Calculated properties

DFT (r2SCAN) predicts that Chevrel-phase Mo3S4 has a median phonon energy weighted by contribution to the resistivity at 77 K of 12 meV. DFT (r2SCAN) gives LiLaGe2 (space group Pnma) a median phonon energy weighted by contribution to the resistivity at 77 K of 14 meV. PBEsol+SOC gives Ti3SnC2 MAX phase (space group P63/mmc) a median phonon energy weighted by contribution to the resistivity at 77 K of 17 meV. DFT (r2SCAN) gives ZnSc3O (space group Cmcm) a median phonon energy weighted by contribution to the resistivity at 77 K of 14 meV.